At the r2SCAN level, Sn3Pt2RhY3 (No. 189) shows a resistivity times mean free path along worst axis of 36.6 ×10⁻¹⁶ Ω m². According to r2SCAN, SnMgNd (No. 139) has a resistivity times mean free path along worst axis of 48.0 ×10⁻¹⁶ Ω m². At the r2SCAN level, CaCuAl2 (Cmcm) shows a resistivity times mean free path along worst axis of 18.9 ×10⁻¹⁶ Ω m². According to r2SCAN, SnPd6Ca (No. 187) has a resistivity times mean free path along worst axis of 34.4 ×10⁻¹⁶ Ω m².